Computed values

Nb2In2C (P-3m1, no. 164) by r2SCAN => crystal density 8.10 g/cc, decomposition energy ΔE_d (compound minus competing phases) 112 meV atom⁻¹, cohesive energy 5.36 eV per atom, N(E_F) 0.72 per eV per atom
MnFeCoSi (F-43m, no. 216), double counting: fixed, kelvin: 600 by PBEsol+DMFT at 600 K with a fixed double counting, paramagnetic => DMFT gap in the paramagnetic phase 0.0 eV, largest screened local moment along one axis from paramagnetic DMFT 3.0 μB, largest equal-time local moment ⟨m_z²⟩^(1/2) from dynamical mean-field theory (DMFT) 3.30 μB
NaPd3TlS2 (R-3m, no. 166) by PET-OMAD, quasi-harmonic to first order (on a structure that the potential relaxed and DFT didn't) => average linear thermal expansion coefficient at 300 K (machine-learning potential) 18.2 ppm/K, MLIP-predicted coefficient of thermal expansion α_a at 300 K 10.2 ppm/K, α_b (300 K, MLIP) 10.2 ppm/K, coefficient of linear thermal expansion parallel to c at 300 K (machine learning force field) 34.1 ppm/K
AgBa2PF2 (P63/mmc, no. 194) by BEEF-vdW => average volume per atom 24.3 Å^3/atom
CaRh5As3 (Cmcm, no. 63) by r2SCAN+rVV10 => net spin moment 0.00 μB per atom
LaAgAl3 (I4mm, no. 107) by r2SCAN => ΔE_f -0.47 eV per atom
CuPt-ordered InAs0.5Sb0.5, (11-20) slab, slab thickness = 4.5 Å by PET-MAD-S 1.6 (machine-learned potential) => surface energy σ 0.42 J/m²
ArCr2CF2 (P-3m1) by r2SCAN+rVV10 => average volume per atom 13.3 Å^3/atom
CsInF3 (Fm-3m, no. 225) by r2SCAN, on the structure from r2SCAN+rVV10 => high-frequency dielectric constant calculated with r2SCAN 2.83
EuBeP (P-6m2) by r2SCAN => crystal density 5.92 g/cc, decomposition energy ΔE_d (compound minus competing phases) -2 meV atom⁻¹, cohesive energy 4.09 eV per atom, N(E_F) 0.61 per eV per atom
Ta2Be2Si (Cmcm) by r2SCAN+rVV10, for the best-conducting or the mean polarisation => lowest plasmon energy for the electric field along the most conductive direction or averaged over directions 21.15 eV
LaWO3 (Pnma, no. 62) by r2SCAN with spin-orbit coupling => canting angle 3.13 °, canting-induced net magnetic moment per magnetic atom 0.122 μB
ZrMn2 (P63/mmc, no. 194) by r2SCAN => average volume per atom 16.6 Å^3/atom
MoGeSi (Fdd2, no. 43) by PW91 (remark: doubtful) => DOS within ~0.2 eV of E_F 0.232 states/eV per atom
MoIrCo2 (P4/mmm, no. 123), same cell size and shape as TaIrCo2 by PBEsol => average distance from each atom to its closest neighbor 2.612 Å, average nearest-neighbor distance at the 12-coordinate Mo site 2.618 Å
BaCaCuMnO5 (P4/nmm, no. 129) by r2SCAN => ΔE_f -2.28 eV per atom